DFT results

ReAg63Al8 (I4/mmm) by DFT-r2SCAN => unit cell volume (Z = 2) 2445 Å³